Computed values

[DD-RSH-CAM] Sr2TiO(PO4)2 [#9], point defect Ti_Sr, site 4a at 0 0.38 0.5 (remark: further charges may be stable): (1+/0) level relative to the valence band maximum = 5.36 eV
[HSE06+SOC] KY(BH4)4 [Cmcm], holes: absolute Seebeck coefficient S(T = 900 K) at doping level N = 1e+18 cm⁻³ = 822 uV/K, absolute Seebeck coefficient S(T = 900 K) at doping level N = 1e+19 cm⁻³ = 624 uV/K, absolute Seebeck coefficient S(T = 900 K) at doping level N = 1e+20 cm⁻³ = 426 uV/K, absolute Seebeck coefficient S(T = 900 K) at doping level N = 1e+21 cm⁻³ = 229 uV/K
[r2SCAN shifted to the HSE06 gap] Rb2PtCl2F4 [I4/mmm]: direct absorption onset at α = 1 μm⁻¹ = 4.49 eV, computed absorption onset energy minus bandgap = 1.00 eV, direct absorption onset at α = 10 μm⁻¹ = 5.17 eV, direct-transition absorption coefficient α(589 nm) = 0.00 per μm, ideal solar conversion efficiency of a 0.5 micron thick PV cell without phonon-assisted absorption = 0.0 %
[r2SCAN+U] Ba2CoSi2O7 [P-421m], at 600 K: median phonon mean free path for heat conduction = 22 nm, median group speed of heat-conducting phonon modes = 2.5 km s⁻¹, median τ of heat-carrying phonons = 9.1 ps